DFT (r2SCAN) run on Ta₀.₇₁Ba₀.₂₉O₂.₀₆ glass (remark: a learned potential made the glass) finished: static dielectric constant = 16.663
DFT (r2SCAN) run on Sn₀.₄₉Al₀.₂₆Si₀.₁₆Zn₀.₀₉O₁.₇₈ glass (remark: a learned potential made the glass) finished: static dielectric constant = 10.590